* AgAl$_3$As$_2$Se$_2$ in P$\bar{4}$m2, Eu$_\text{Ag}$ center, under the most favorable growth conditions for the defect: r2SCAN with HSE06 band edges (remark: further charges may be stable) formation energy at the VBM for charge state +2 0.92 eV, formation energy at the VBM for charge state +1 0.59 eV
* ε-GaSe(0001)/ZrMo$_2$O$_8$(20$\bar{1}$): r2SCAN+rVV10 with HSE06 band edges valence band discontinuity ΔE$_v$ (positive if higher in GaSe) 3.77 eV, conduction band discontinuity ΔE$_c$ (positive if higher in GaSe) 1.23 eV
* LaO$_3$Sr$_2$ in P6$_3$/mmc: r²SCAN calculated minimum vertical gap between the valence and conduction bands 0.81 eV
* Yb$_2$O$_2$S (ytterbium oxysulfide) in P$\bar{3}$m1: r²SCAN C$_{11}$ 219 GPa, C$_{12}$ 93.3 GPa, C$_{13}$ 78.3 GPa, C$_{33}$ 209 GPa, C$_{44}$ 83.6 GPa, C$_{14}$ 4.6 GPa
* GeIBr in P3m1: r2SCAN+rVV10 shifted to the HSE06 gap long-wavelength index of refraction 2.63, electronic dielectric constant 6.91, RI at 589 nm 2.87, static electronic birefringence 0.133, optical birefringence at 589 nm 0.190, Abbe number V$_d$ 8.4
* La4ZnSn8 in Pmm2, 119Sn Mössbauer spectrum: r²SCAN average isomer shift relative to CaSnO$_3$ or SnO$_2$ 2.17 mm/s
* Al$_3$La$_2$Rh in R$\bar{3}$m: r²SCAN average Bader volume of La 22.2 Å³, average Bader volume of Rh 26.2 Å³, average Bader volume of Al 18.2 Å³
* HfO$_8$Si$_2$Zr in I$\bar{4}$m2: GW (G0W0 from r2SCAN) calculated E$_g$ 7.5 eV
* ordered AgTe$_{0.25}$S$_{1.75}$ in P1, +3.6% biaxial (001) strain at constant perpendicular cell length: HSE calculated E$_g$ 2.5 eV
* La2CuTe4 in P21/m: HSE bandgap calculated with spin–orbit coupling (SOC) 0.00 eV
* Zr3C2 in P-3m1: r²SCAN average interband ε₂ between 800 and 2500 nm 31
* S$_6$ScY$_3$ in P2$_1$/m: r²SCAN density-of-states mass of conduction electrons 1.1 m_e, N$_C$ (300 K) 3e+19 cm⁻³, energy distance from the lowest conduction band to the next 0.45 eV, effective hole mass 0.76 m_e, DOS effective mass m*$_{DOS}$ (holes) 1.1 m_e, N$_v$ at 300 K 3.1e+19 cm⁻³
* (100)-oriented Mg$_2$O$_8$V$_3$ surface in C2/m, film 4.9 angstroms in thickness: PET-OMat-S (machine-learned potential) E$_{surf}$ 0.8 J m⁻²
* trigonal Si$_3$N$_4$(10$\bar{1}$0)/CaZrO$_3$(100): r2SCAN+rVV10 with HSE06 band edges valence band discontinuity ΔE$_v$ (positive if higher in Si$_3$N$_4$) 2.00 eV, conduction band discontinuity ΔE$_c$ (positive if higher in Si$_3$N$_4$) 2.51 eV
* HgLaRbTe$_3$ in Cmcm: r2SCAN+rVV10 m$_h$* (∥ a) 0.26 m_e, hole effective mass along b 1.6 m_e, hole effective mass along the c axis 2.1 m_e
* CuLa in Pnma: r²SCAN phonon contribution to the Helmholtz free energy (T = 50 K) 17 meV atom⁻¹, phonon contribution to the Helmholtz free energy (T = 100 K) 9 meV atom⁻¹, phonon contribution to the Helmholtz free energy (T = 200 K) -21 meV atom⁻¹, phonon contribution to the Helmholtz free energy (T = 298 K) -63 meV atom⁻¹, phonon contribution to the Helmholtz free energy (T = 600 K) -237 meV atom⁻¹, phonon contribution to the Helmholtz free energy (T = 1000 K) -528 meV atom⁻¹